DFT results

crystal, space group, system, functional, result
Mn3Ti3GeSi2, "P-62m, #189", -, r2SCAN + SOC, magnetocrystalline anisotropy constant 0.25 MJ/m³; magnetocrystalline anisotropy energy 0.069 meV per magnetic atom; μ₀H_a 0.94 T; magnetic hardness parameter √(K/(μ₀M_s²)) 0.84; upper bound on (BH)_max 89 kJ/m³; total spin magnetisation (μ₀M_spin) 0.67 T
FeMnY2Cl2, "P3m1, #156", -, r2SCAN+rVV10, reflection dip wavelength λ_dip 410 nm; reflectivity at the bottom of the spectral dip 29 %
MnNa2S3, "C2/m, #12", -, DFT (r2SCAN), total magnetic moment per atom 0.00 Bohr magnetons per atom
Y8Ge5P, "I-4, #82", -, DFT (r2SCAN), free-carrier plasma frequency 1.52 eV; Fermi-surface rms average of v_F 1.61 ×10⁵ m/s; product of electrical resistivity ρ and carrier mean free path λ 37.7 ×10⁻¹⁶ Ω m²; lowest plasma frequency ω_p 1.43 eV; maximum Drude plasma frequency 1.56 eV; ρ_0λ along the best axis 36.2 ×10⁻¹⁶ Ω m²
Y3InSe, Pnma, -, r2SCAN+rVV10, electric field gradient V_zz at In 11.4 ×10²¹ V/m²; In quadrupolar asymmetry parameter η_Q 0.55; unsigned quadrupole coupling constant (QCC) of In 213 MHz; max. NQR freq. (In) 34.5 MHz; electric field gradient V_zz at Se 1.19 ×10²¹ V/m²; Se quadrupolar asymmetry parameter η_Q 0.95
CrScS3, "R-3, #148", evaluated at temperature T = 600 K, DFT (r2SCAN), phonon thermal conductivity along the a axis 4.3 W/(m K); b-direction phonon thermal conductivity k_ph 4.3 W/(m K); lattice part of the thermal conductivity along c 5.2 W/(m K)
GaPtNb, "P63/mmc, #194", -, DFT (r2SCAN), G-modulus 67.9 GPa; E-modulus 183 GPa; ν 0.35; crystallographic density D_x 12.6 g/cm³; bulk modulus −V(∂P/∂V) 202 GPa; universal anisotropy 0.50
Sr2CeO4, Pbam, "gap: HSE06, wavelength: 589, thickness: 500", "r2SCAN+U with independent particles and HSE06's gap, at 589 nm", refractive index n at 589 nm (below the direct band gap) 1.98; refractive-index anisotropy Δn at 589 nm (when below the direct energy gap) 0.052
RuAgF6, P-31c, -, hybrid DFT (HSE06), calculated energy band gap 1.92 eV
AlMnLaO4, "P1, #1", -, r2SCAN+U, calculated E_g^dir 1.12 eV
Sc7Rh2Se2, Imm2, -, DFT (r2SCAN), calculated energy band gap 0.00 eV
Ba2SrO3, Immm, -, DFT (PBEsol), polycrystalline shear modulus in the Voigt-Reuss-Hill approximation 42.34 GPa; Hill Young's modulus E_H 108.2 GPa; Poisson's ratio from the Hill-averaged bulk and shear moduli 0.278; isotropic aggregate V_P 4.850 km s⁻¹; shear sound speed (polycrystalline) 2.689 km s⁻¹